DFT results

Calculations on Y2CoNi in P4/mmm with r²SCAN yield an elastic constant C12 of 45.05 GPa, an elastic constant C13 of 41.32 GPa, an elastic constant C33 of 155.4 GPa, an elastic constant C44 of 38.58 GPa, a max. atomic spin moment ms of 1.401 Bohr magnetons and a Poisson's ratio (Hill) of 0.260. With PBEsol, we obtain for ScNbMnFe in F-43m an elastic constant C12 of 106.6 GPa, an elastic constant C44 of 51.88 GPa, a max. atomic spin moment ms of 0.382 Bohr magnetons, a Poisson's ratio (Hill) of 0.327, a longitudinal sound velocity vl (polycrystalline) of 6.115 km/s and a S-wave velocity of the polycrystalline material of 3.102 km/s.